First-principles data

Task: estimate the DFT (r2SCAN) result for SrBiMnFeO₆ [R3, rhombohedral].
Answer: net moment 0.00 μB per atom

Q: What does r2SCAN+U give for Mn₃TeO₆ [R3̄, rhombohedral]?
A: The net moment is 0.00 μB per atom.

Task: estimate the r2SCAN+U result for Co₂F₅ [Cc, monoclinic].
Answer: net moment 0.00 μB per atom

Q: What does r2SCAN+rVV10 give for Sn5Te6 [R-3m]?
A: The net moment is 0.00 μB per atom.

Q: What does hybrid DFT (HSE06) give for LiZn₂PCl₂ [I4̄m2, tetragonal]?
A: The net moment is 0.00 μB per atom.

Q: What does DFT (r2SCAN) give for YV2Co2 [I4/mmm]?
A: The net moment is 0.00 μB per atom.

Q: What does DFT (r2SCAN) give for Ba4In3Sn [Pmm2]?
A: The net moment is 0.08 μB per atom.

Task: estimate the DFT (r2SCAN) result for CaEu₂La₃Zn₃In₃ [Imm2, orthorhombic].
Answer: net moment 1.22 μB per atom